Calculated properties

zincite (zinc oxide), Ag_Zn–Si_Zn by HSE06 -> pairing energy (p-type limit, E_F = E_v, energy cost of separating the pair) 0.12 eV, pairing energy (E_F = E_v + E_g/2, energy cost of separating the pair) 1.15 eV, pairing energy (n-type limit, E_F = E_c, energy cost of separating the pair) 1.15 eV, pairing energy (neutral pair from neutral constituents, energy cost of separating the pair) 2.55 eV
C17H14ClNO5 (space group P-1) by r²SCAN+rVV10 -> electron effective mass m_e* along the a direction 14 m_e
Rb4Cu2BiAs (space group Amm2) by r²SCAN+rVV10 -> number of 6p electrons per bismuth atom in filled states 4.5, centroid of the occupied Bi 6p PDOS (E_VBM = 0) -1.24 eV, number of 4s electrons per arsenic atom in filled states 1.8, centroid of the occupied As 4s PDOS (E_VBM = 0) -9.88 eV, number of 4p electrons per arsenic atom in filled states 4.6, centroid of the occupied As 4p PDOS (E_VBM = 0) -1.57 eV
Y5Ru2Te2 (space group Cmce) by r²SCAN+rVV10 -> atomic volume 25.8 Å³ per atom